First-principles data

Ba₂O₆PrRu (space group C2/m) by r²SCAN => avg. Bader vol. (Ba) 23.4 Å3, avg. Bader vol. (Pr) 16.3 Å3, avg. Bader vol. (Ru) 9.7 Å3, avg. Bader vol. (O) 13.8 Å3
AlLuO₃ (space group R3̄c) by r²SCAN => density of states effective mass for electrons 0.44 m_e, NC (300 K) 7.4e+18 per cm³, energy difference between the first and second conduction bands 0.10 eV, effective mass of a hole (m*h) 1.1 m_e, valence-band density-of-states effective mass 1.7 m_e, effective density of states at the valence band edge at 300 K 5.4e+19 per cm³